Calculated properties

formula	space group	system	functional	remark	γ_surf [J m-2]
Li2UCl6	P-31m	(0001) surface plane	DFT (r2SCAN)	may be polar	0.4
Pd6Sn2Si	P-62m	(10-10) surface plane, 12.0-Å-thick slab	vdW-DF-cx	doubtful: it includes the strain energy of another functional's geometry	1.6
Th4NiGe8	Pmm2	(102) surface, no spin	DFT (r2SCAN)	-	1.0
AuVO3	Imma	(112) surface plane	DFT (r2SCAN)	-	0.3